{"compound": "Mg8Pd2In", "space_group": "C2/m", "method": "r2SCAN", "400–700 nm absorption cross section per volume of a sphere in water in the small-particle limit [μm²/μm³]": 12, "700–1350 nm absorption cross section per volume of a sphere in water in the small-particle limit [μm²/μm³]": 3.0}
{"compound": "B₂Mn₅MoSc₂", "space_group": "P4/mbm", "method": "r2SCAN", "shortest Mn–B bond length [Å]": 2.18, "shortest Mo–Mn bond length [Å]": 2.61, "shortest Sc–B bond length [Å]": 2.67}